Ba2Mg6Si2Ge (Ima2) | DFT-HSE06 (remark: doubtful: it includes the strain energy of another functional's geometry) | total energy with respect to the Amm2-ordered phase: 0.021 meV per atom